According to DFT-r2SCAN, Y4RhAl3 [Pmm2, #25] has a shear modulus of elasticity of 28.8 GPa, a Young's modulus (Y) of 75.6 GPa, a transverse contraction ratio of 0.31, a ρ_calc of 4.66 g/cc, a K of 63.5 GPa and an elastic anisotropy (universal index) of 1.7.
According to AM05, O'3-NaNiO2 [C2/m] has a c33 of 190 GPa, a c44 of 62.6 GPa and a c66 of 76.1 GPa.